DFT results

r2SCAN predicts that CaSiAs2S6 (P1, no. 1) has a unit cell volume of 288.3 Å³ and a number of atoms in the cell of 10.

PBEsol gives Mo4Co2NbTa2 (C2/m, no. 12) a unit cell volume of 269.7 Å³ and a number of atoms in the cell of 18.

PBEsol predicts that Sc2AsO2 (I4/mmm, no. 139) has a unit cell volume of 148.3 Å³ and a number of atoms in the cell of 10.

r2SCAN gives AlLa2Ge2 (Amm2, no. 38) a unit cell volume (Z = 4) of 500.6 Å³.